First-principles data

Ge2STe3 (P-3m1) by sX-LDA => computed VBM–CBM gap 0.00 eV